Simulation summary

- C₈H₂₀ClCrNO₃ [#5]: r²SCAN with spin–orbit coupling hole-band spin splitting 0.00 meV, SOC-induced conduction-band spin splitting 0.00 meV